Computed values

* GaSe2 [P-1]: DFT-HSE06 clamped-ion dielectric permittivity ε(∞) 5.93, refractive index 2.44, optical anisotropy Δn 0.430, below-gap reflectance 0.175, electronic polarizability volume 11.9 Å³ per formula unit
* Cs2NaAsBr6 [Fm-3m]: r2SCAN+rVV10 highest pure quadrupole resonance frequency of bromine 114 MHz
* Ag3Ga2Sn2 [P-1]: DFT-r2SCAN color coordinate L* 88, CIELAB red-green coordinate a* 2, CIELAB b* (+ yellow, − blue) 0.00, chroma (C*_ab) 2
* LiNdTiO4 [P4/nmm]: r2SCAN shifted to the HSE06 gap ordinary refractive index at 589 nm 2.09, refractive index along the c axis at 589 nm 2.12
* Na2CrNpO6 [P2_1/c]: r2SCAN+U total magnetic moment per atom 0.30 μB/atom
* Ruddlesden-Popper Ba2ZrO4 [I4/mmm], +2% uniaxial strain along [100], other dimensions held: vdW-DF calculated E_g^dir 3.184 eV
* ordered Cs0.5Li0.5Cl [C2/c]: r2SCAN+rVV10 convex hull distance ΔE_hull 2 meV atom⁻¹, cohesive energy per atom 3.49 eV per atom, ρ 3.03 g cm⁻³
* copper(II) pyrovanadate (Cu2V2O7) [C2/m]: DFT-r2SCAN conduction-band effective mass at 12° from the normal to the (001) plane 2.2 m₀, conduction-band effective mass along b 2.9 m₀, electron effective mass m_e* at 12° from a 4.2 m₀
* W2CrSi2C5 [P3m1], on the lattice of W2HfSi2C5: SevenNet-l3i5 (machine-learned potential) lowest optical phonon frequency at Γ (imaginary shown as negative) 47.33 1/cm
* Pt7GaGe2Bi2 [I4/mmm]: DFT-r2SCAN magnitude of C_Q(Bi) 63.6 MHz, highest pure quadrupole resonance frequency of bismuth 10.6 MHz
* MnNi2In3 [P4/mmm], at 3 GPa: DFT-PBEsol volume per atom 15.1 Å3/atom
* In2GeSe [I-42d]: r2SCAN+rVV10 shifted to the HSE06 gap refractive index extrapolated to infinite wavelength 3.52, clamped-ion dielectric permittivity ε(∞) 12.4, refractive index n (λ = 589 nm) 4.42, birefringence in the long-wavelength limit 0.109, optical anisotropy Δn (589 nm) 0.182, photon energy hν at the 1 per micron onset of direct absorption 0.56 eV
* MgNiIn3 [P2_1/m]: DFT-r2SCAN ⟨V_Bader⟩(Mg) 8.6 Å³, ⟨V_Bader⟩(Ni) 18.6 Å³, ⟨V_Bader⟩(In) 25.7 Å³
* Mn2InO5 [Pbam]: r2SCAN+U band gap pressure coefficient 9.2 meV/GPa, calculated band gap volume deformation potential -1.30 eV, calculated volume deformation potential of the minimum direct band gap -1.36 eV, d(log moment)/d(log volume) 0.33, modulus of hydrostatic compression 142 GPa
* Lu5Au2Te2 [Cmce]: r2SCAN+rVV10 color coordinate L* 72, CIELAB red-green coordinate a* -2, CIELAB b* (+ yellow, − blue) 14, chroma (C*_ab) 14
* Hf3CuAl3Si2 [P-62m]: DFT-r2SCAN formation energy per atom -0.57 eV per atom
* Ti3Nb3Au2 [R32]: DFT-r2SCAN density of states at the Fermi level 0.54 per eV per atom
* C10H10Br4 [P2_1/c], at 6 GPa: DFT-r2SCAN calculated bandgap 2.74 eV
* SrAu2O4 [I4_1/a], at 600 K: DFT-r2SCAN frequency at 50% cumulative lattice thermal conductivity 55 1/cm, frequency at 90% cumulative lattice thermal conductivity 122 1/cm
* Mg2Y3In [P-3m1]: LDA (VWN)+SOC N(E) within ~0.2 eV of E_F 0.992 states/eV per atom
* Li3Rh6Si2Ge [Immm]: r2SCAN+rVV10 N(E) within ~0.4 eV of E_F 0.238 states/eV per atom, formation energy referenced to the Fm-3m phases of LiRh2Ge and LiRh2Si 2.218 meV atom⁻¹
* BaSc4In5 [P4/mmm]: DFT-r2SCAN (remark: metallic, and in good metals electrons carry most of the heat) bulk/shear modulus ratio 2.58, longitudinal sound velocity 3.82 km s⁻¹, shear-wave speed c_s 1.93 km s⁻¹, Debye-averaged speed of sound 2.16 km s⁻¹, Debye temperature 220 K, minimum lattice thermal conductivity 0.50 W/(m K)
* ordered GaSb0.5P0.5 [P-4m2]: r2SCAN+rVV10 shifted to the HSE06 gap refractive index extrapolated to infinite wavelength 3.40, clamped-ion dielectric permittivity ε(∞) 11.5, refractive index n (λ = 589 nm) 3.93, birefringence in the long-wavelength limit 0.058, optical anisotropy Δn (589 nm) 0.020, photon energy hν at the 1 per micron onset of direct absorption 1.02 eV
* NbV4Sn [F-43m]: DFT-r2SCAN calculated bandgap 0.00 eV